First-principles data

Within r2SCAN, PdPtZnGa (F-43m) is found to have a density of states at the Fermi energy of 0.36 per eV per atom.
tetragonal ZrAuGa2 (P4/mmm, tetragonal) was studied in r2SCAN, where its C11 equals 182 GPa, its C12 equals 115 GPa, its C13 equals 87.5 GPa, its C33 equals 191 GPa, its C44 equals 60.0 GPa and its C66 equals 66.1 GPa.
Ga2TeS2 (I41md) (at 300 K) was studied in r²SCAN+rVV10, where its frequency ω at which the normalized cumulative κ_L of 100 nm grains reaches 50% equals 46 cm⁻¹ and its frequency ω at which the normalized cumulative κ_L of 100 nm grains reaches 90% equals 159 cm⁻¹.
triclinic Sr3Ga3N5 (P-1, triclinic) (for T = 600 K) was studied in r2SCAN, where its κ_L along a in a single 100 nm grain equals 1.6 W m⁻¹ K⁻¹, its intragrain lattice thermal conductivity along b for a grain size of 100 nm equals 1.5 W m⁻¹ K⁻¹ and its κ_L ∥ c (within one 100 nm grain) equals 1.7 W m⁻¹ K⁻¹.
monoclinic Ca2Ir2ZnAl3 (Cm, monoclinic) was studied in r2SCAN, where its Re ε_r at 633 nm wavelength equals -7.5 and its ε_2 at 633 nm equals 14.
tetragonal ordered In0.25Ga0.5Al0.25 (P4/mmm, tetragonal) was studied in r2SCAN, where its unscreened free-electron (Drude) plasma energy equals 10.74 eV, its minimum unscreened ħω_p over polarizations equals 10.34 eV, its lowest bulk plasmon energy equals 13.08 eV, its plasmonic figure of merit −ε′/ε″ at 633 nm equals 3.1, its solar absorptance of an opaque sample equals 8 % and its daylight transmittance of a 10 nm film equals 9 %.
Ba3P3N7 (P2/c) (at 600 K) was studied in r2SCAN, where its frequency ω at which the normalized cumulative κ_L of 100 nm grains reaches 50% equals 58 cm⁻¹ and its frequency ω at which the normalized cumulative κ_L of 100 nm grains reaches 90% equals 558 cm⁻¹.
Within r²SCAN+D3(BJ), monoclinic ZrSnSSe3 (Cm, monoclinic) is found to have a formation energy from the elements of -0.99 eV atom⁻¹.